| Formula | Symmetry | Functional | Result |
|---|---|---|---|
| monoclinic MoPt2Se5Te | Cm | r2SCAN+rVV10 | unit cell volume (Z = 2) 417.5 Å³; volume per atom 23.19 Å³ |
| orthorhombic ordered Ba0.75Ca0.25Te | Cmmm | PBEsol+D3(BJ)-ATM | unit cell volume 600.8 Å³; number of atoms in the cell 16; volume per atom 37.55 Å³ |
| cubic perovskite SrTaO3 | - | DFT-PBE | unit cell volume (5 atoms) 67.19 Å³ |
| hexagonal Pd2AsTe | P-6m2 | SCAN | volume of the unit cell (4 atoms) 76.64 Å³ |
| rhombohedral Ni2CoGaO6 | R3 | DFT-r2SCAN | volume of the unit cell (hexagonal axes) 271.4 Å³; number of formula units Z 3; volume per atom 9.046 Å³ |
| hexagonal Mn3Pt | P63/mmc | DFT-r2SCAN | unit cell volume (8 atoms) 116.4 Å³; volume per atom 14.55 Å³ |
| orthorhombic CaAg2 | Imma | optB86b-vdW | unit-cell volume 271.7 Å³; number of atoms in the cell 12 |
| ilmenite-type cobalt titanium trioxide | - | DFT-r2SCAN | unit cell volume (hexagonal axes, Z = 6) 305.7 Å³ |